* Hf2Al (P63/mmc): PET-MAD-S 1.6 (machine-learned potential) cell volume 118.5 Å³, number of atoms in the cell 6, volume per atom 19.75 Å³
* Ga2AlAs3 (I-4m2): DFT (PBEsol) unit cell volume 273.3 Å³, number of atoms in the cell 12